Simulation summary

hexagonal boron nitride, Mg-C pair (Mg_B–C_B)
functional: HSE06
remark: C_B–Mg_B(-2) has rearranged away from the named sites; shallow levels aren't counted
lower limit of the stable charge-state range: -2 e